Sm-211 (BaSm2CuO5) | r²SCAN+rVV10 (remark: in its own antiferromagnetic order; 4f moments left out) | magnetic moment: 0.00 μB/formula unit
Ca3SbCl3 in Pm-3m | r²SCAN+rVV10 | magnetic moment: 0.00 μB/formula unit